formula  space group  functional  magnetization M [μB/atom]
sodium bismuth manganese sulfide Na$_{4}$Bi$_{3}$MnS$_{8}$  R$\bar{3}$m, rhombohedral  r2SCAN  0.25
HgCdGa$_{3}$As$_{3}$Se$_{2}$  Cc, monoclinic  r2SCAN  0.00